r2SCAN+rVV10 and HSE06 gives Cs4Fe2S5 [P-1, no. 2] a highest polar longitudinal frequency of 388 cm-1.
r2SCAN+U gives Ac2MgVO6 [R-3, no. 148] a field gradient Vzz (V) of -10.0 ×10²¹ V/m², a field gradient's asymmetry (V) of 0.00, a quadrupole coupling size (V) of 12.6 MHz, a highest NQR line (V) of 2.70 MHz, a field gradient Vzz (O) of 1.32 ×10²¹ V/m² and a field gradient's asymmetry (O) of 0.66.
r²SCAN gives non-crystalline Fe48B34Co18 (remark: a learned potential made the glass) a density of 7.291 g/cm³, a mean coordination of 11.865, a mean bond length of 2.373 Å and a formation energy of -0.034 eV/atom.
r²SCAN gives EuCo2P2 [I4/mmm, no. 139] a field gradient Vzz (Eu) of -3.59 ×10²¹ V/m², a field gradient's asymmetry (Eu) of 0.00, a quadrupole coupling size (Eu) of 78.5 MHz, a highest NQR line (Eu) of 23.5 MHz, a field gradient Vzz (Co) of -1.32 ×10²¹ V/m² and a field gradient's asymmetry (Co) of 0.00.